Simulation summary

MgSe (I41md) by r2SCAN+rVV10 -> volume of the unit cell (8 atoms) 271.4 Å³
monoclinic Fe1 O1 Se1 (P21/c) by GGA-PBEsol -> volume of the unit cell (12 atoms) 139.6 Å³, volume per atom 11.63 Å³
rhombohedral Al3 N7 Sc4 (R-3m) by GGA-PBEsol -> volume of the unit cell (hexagonal axes) 418.5 Å³, number of formula units Z 3
orthorhombic Fe1 La1 O3 (Imma) by HSE -> volume of the unit cell (20 atoms) 241.2 Å³
tetragonal O6 Sn1 Sr2 Ti1 (P4/mbm) by GGA-PBEsol -> volume of the unit cell (Z = 2) 249.3 Å³
orthorhombic Be4 Mg1 Se5 (Cmc21) by r2SCAN+rVV10 -> volume of the unit cell (Z = 4) 745.2 Å³
hexagonal Mo3 Se8 W1 (P-6m2) by optB86b-vdW -> volume of the unit cell 246.3 Å³, number of formula units Z 1, volume per atom 20.52 Å³
monoclinic Hf15 Si16 Sr1 (Cm) by r²SCAN -> volume of the unit cell (64 atoms) 1112 Å³, volume per atom 17.37 Å³
Sc2Se2S (R3m) by rev-vdW-DF2 -> volume of the unit cell (hexagonal axes, 15 atoms) 345.9 Å³
rhombohedral C1 N2 O1 Sr2 (R-3m) by r²SCAN -> volume of the unit cell (hexagonal axes, Z = 3) 303.8 Å³
rhombohedral In1 K1 O2 (R-3m) by GGA-PBEsol -> volume of the unit cell (hexagonal axes, Z = 3) 173.4 Å³
cubic Sc3 Zn1 (Pm-3m) by rev-vdW-DF2 -> volume of the unit cell 83.12 Å³, number of formula units Z 1
CdSiN2 (Pna21) by r2SCAN+rVV10 -> volume of the unit cell 188.3 Å³, number of formula units Z 4
AlSn2Bi (Pmm2) by r2SCAN+rVV10 -> volume of the unit cell (4 atoms) 106.3 Å³
tetragonal Au1 In3 Nd1 (I4mm) by GGA-PBEsol -> volume of the unit cell (10 atoms) 246.4 Å³
orthorhombic Au5 Ca1 Ge2 (Immm) by GGA-PBEsol -> volume of the unit cell (16 atoms) 311.4 Å³
orthorhombic Cu2 O3 Si1 (Cmc21) by HSE06+D3(BJ) -> volume of the unit cell 300.7 Å³, number of formula units Z 4
monoclinic La2 Ni2 Se5 (P21/m) by r2SCAN+rVV10 -> volume of the unit cell 394.9 Å³, number of formula units Z 2, volume per atom 21.94 Å³
V2O5 (Cmcm) by r2SCAN+rVV10 -> volume of the unit cell (Z = 4) 383.9 Å³
chalcopyrite MgSiN2 (I-42d) by PET-OMAD-S+D3(BJ) (machine-learned potential) -> volume of the unit cell 166.7 Å³, number of formula units Z 4, volume per atom 10.42 Å³
orthorhombic C1 Si1 Ti2 (Pmmn) by r²SCAN -> volume of the unit cell (8 atoms) 106.0 Å³
C15 ZrV2 (Fd-3m) by r²SCAN -> volume of the unit cell (24 atoms) 394.8 Å³
triclinic C1 I2 O1 Pt1 (P-1) by r2SCAN+rVV10 -> volume of the unit cell 287.7 Å³, number of atoms in the cell 10
monoclinic Bi1 Te1 Tl3 (P21/m) by r2SCAN+rVV10 -> volume of the unit cell 338.9 Å³, number of atoms in the cell 10